DFT results

Tl₂Cd₅Te₃F₆ in I4̄m2, tetragonal | derived from HSE06 and from an estimate of the branch point (r2SCAN+rVV10) | shifted branch point energy EBP measured from the valence band edge: 0.91 eV